Computed values

[r2SCAN] (100)-oriented Cu2Mg(PO4)2 surface [P1, triclinic], top layer half a layer of Cu, then O, O and Cu, from the bulk band edges: valence band maximum below the vacuum level = 6.67 eV
[HSE06] Cs2MnSnTe4 [Fddd], (010) surface, ending in 2 Te over Cs2MnSn, from the bulk band edges: valence band maximum below the vacuum level = 5.44 eV